{"formula": "Mn3Pd", "sg": "P63/mmc", "xc": "DFT-LDA", "magnetization allowing for noncollinear spins [T]": 0.00, "energy gain of the most stable spin configuration, collinear or otherwise, over ferromagnetic alignment [meV per magnetic atom]": 382}